- CuCsSe$_4$ (#19): r2SCAN + SOC r2SCAN-calculated gap including spin-orbit effects 1.30 eV